formula, space group, functional, result
Rb5Ag3, "P3m1, trigonal", PET-OMat-S (machine-learned potential), conventional cell volume 472.0 Å³; number of atoms in the cell 8
ThCuSnSb, P4/nmm, r2SCAN meta-GGA, conventional cell volume 193.1 Å³; number of formula units Z 2
CsAgO, "I4/mmm, tetragonal", HSE06 hybrid DFT, conventional cell volume (24 atoms) 667.4 Å³
SnGe2Si5, "P3m1, trigonal", PET-OMat-S (machine-learned potential), conventional cell volume 182.7 Å³; number of formula units Z 1